Bi2IrTi6 (P-62m) | r²SCAN | incompressibility 108 GPa
In2TiO5 (Pnma), Sn on In's site, site 4c at 0.17 0.25 0.74, in the growth that favours it most | r2SCAN with HSE06 band edges | ΔHf (EF = E_VBM + Eg/2) -1.22 eV
ErAu/AlN(000-1) Schottky junction | r2SCAN with HSE06 band edges (remark: this method failed its lab check; 4f levels left out) | electron barrier height 2.30 eV | hole barrier height 3.31 eV
orthorhombic PdSi(111)/cubic CaO(100), fit 2 | r2SCAN+rVV10 | minimum atom–atom distance between film and substrate 1.74 Å | dipole potential step across the interface 3.22 eV
LaZn12Al (Fm-3c) | DFT-LDA | D_calc 7.53 g/cc | decomposition energy (negative if stable) 29 meV per atom | density of states at the Fermi energy 0.21 per eV per atom
CsMgAs (P4/nmm) | HSE | computed band-gap energy 1.81 eV
Ca2SrO3 (P-3m1), p-type conduction | HSE06+SOC | Seebeck coefficient at 600 K and a carrier concentration of 1e+18 cm⁻³ 754 uV/K | Seebeck coefficient at 600 K and a carrier concentration of 1e+19 cm⁻³ 556 uV/K | Seebeck coefficient at 600 K and a carrier concentration of 1e+20 cm⁻³ 360 uV/K | Seebeck coefficient at 600 K and a carrier concentration of 1e+21 cm⁻³ 181 uV/K
CaMoAsO6 (P312) | HSE | lowest Γ-point phonon frequency excluding acoustic modes (imaginary reported as negative) 135.8 cm⁻¹